Calculated properties

Ca5Ni4 (C2/m) by r2SCAN -> width of the hyperbolic region 0.00 eV, average interband contribution to Im(ε) in the 800–2500 nm range 27